| Formula | Symmetry | Theory | Remark | Highest zone-center phonon [cm⁻¹] |
|---|---|---|---|---|
| SrMgAsO4F | C2/c, no. 15 | GGA-PBEsol | without LO-TO splitting | 820 |